First-principles data

formula & space group & functional & remark & result \\
\hline
A15 Mo3Ga & - & r²SCAN+D3 & - & unit-cell volume 118.9 Å³; number of atoms in the cell 8 \\
hexagonal Ti5CuAs3 & P6_3/mcm, no. 193 & DFT-r2SCAN & - & unit-cell volume 270.2 Å³; number of formula units Z 2 \\
monoclinic LiTcO4 & P2_1/c, no. 14 & DFT-r2SCAN & - & unit-cell volume 424.3 Å³; number of atoms in the cell 24 \\
monoclinic Ga4As3Sb & Cm, no. 8 & DFT-r2SCAN & - & unit-cell volume 774.8 Å³; number of formula units Z 4 \\
tetragonal AlInP2 & P-4m2, no. 115 & DFT-PBEsol & - & unit-cell volume 91.01 Å³; number of formula units Z 1; volume per atom 22.75 Å³ \\
monoclinic AgCu2Sn & Pm, no. 6 & DFT-r2SCAN & - & unit-cell volume (8 atoms) 126.3 Å³; volume per atom 15.79 Å³ \\
hexagonal NaMgPd3Hg4 & P6/mmm, no. 191 & DFT-r2SCAN & - & unit-cell volume (9 atoms) 195.4 Å³; volume per atom 21.71 Å³ \\
monoclinic Ca2Fe2N3 & C2/m, no. 12 & PET-OMat-S (machine-learned potential) & - & unit-cell volume (14 atoms) 177.9 Å³; volume per atom 12.71 Å³ \\
tetragonal Sr3ZnTa2O9 & P4/mmm, no. 123 & DFT-r2SCAN & - & unit-cell volume 199.5 Å³; number of atoms in the cell 15 \\
double perovskite Ba2AgO6I & - & PBE+D3(BJ) & - & unit-cell volume (40 atoms) 619.3 Å³; volume per atom 15.48 Å³ \\
orthorhombic TiPt2 & Immm, no. 71 & DFT-r2SCAN & - & unit-cell volume 91.50 Å³; number of formula units Z 2; volume per atom 15.25 Å³ \\
rhombohedral CrF6 & R-3, no. 148 & rev-vdW-DF2 & doubtful: two programs disagree under rev-vdW-DF2 & unit-cell volume (hexagonal axes) 266.7 Å³; number of atoms in the cell 21; volume per atom 12.70 Å³ \\